Simulation summary

RbK6Mo3O13 [P-1] was studied in r2SCAN+U, where its unit cell volume equals 882.3 Å³, its number of atoms in the cell equals 46 and its volume per atom equals 19.18 Å³.
Within r2SCAN, B20 PdGa is found to have a unit cell volume (8 atoms) of 117.9 Å³.
Li4Ca3Si2N6 [C2/m] was studied in r2SCAN, where its unit cell volume equals 333.0 Å³ and its number of atoms in the cell equals 30.
SrZnBi2 [I4/mmm] was studied in r2SCAN, where its unit cell volume equals 479.8 Å³ and its number of formula units Z equals 4.
Within r2SCAN+U, NaMgVO4 [Pnma] is found to have a unit cell volume (Z = 4) of 329.8 Å³.
Within PBEsol, AgAl2S4 [P-42m] is found to have a unit cell volume of 148.9 Å³, a number of formula units Z of 1 and a volume per atom of 21.26 Å³.
CaLa2Ir [R-3m] was studied in PBEsol, where its unit cell volume (hexagonal axes) equals 429.9 Å³, its number of formula units Z equals 3 and its volume per atom equals 35.83 Å³.
Hf4C2GeZn [P-6m2] was studied in PBEsol, where its unit cell volume (Z = 1) equals 125.8 Å³ and its volume per atom equals 15.73 Å³.